{"compound": "cubic IrMnHf2", "space_group": "Fm-3m, cubic", "method": "r²SCAN", "conventional cell volume [Å³]": 263.5, "number of atoms in the cell": 16, "volume per atom [Å³]": 16.47}
{"compound": "cubic Ta2LiNaO6", "space_group": "Fm-3m, cubic", "method": "MACE-MPA-0+D3(BJ) (machine-learned potential)", "cell volume V [Å³]": 494.7, "number of atoms in the cell": 40}
{"compound": "cubic FeRu2Ta", "space_group": "Fm-3m, cubic", "method": "r²SCAN", "volume of the conventional unit cell [Å³]": 232.9, "number of formula units Z": 4}
{"compound": "monoclinic PbTl3KS3", "space_group": "Cc, monoclinic", "method": "r²SCAN", "cell volume (32 atoms) [Å³]": 917.1}
{"compound": "trigonal NbHf5C6", "space_group": "P3112, trigonal", "method": "r²SCAN", "conventional cell volume (Z = 3) [Å³]": 440.6}
{"compound": "orthorhombic zinc tin nitride (ZnSnN2)", "space_group": "Pmn21, orthorhombic", "method": "PBEsol", "cell volume [Å³]": 107.6, "number of atoms in the cell": 8}
{"compound": "α-aluminum", "method": "WC", "unit cell volume (4 atoms) [Å³]": 64.43}
{"compound": "hexagonal V2NP", "space_group": "P63/mmc, hexagonal", "method": "LDA", "volume of the conventional unit cell (8 atoms) [Å³]": 83.48, "volume per atom [Å³]": 10.44}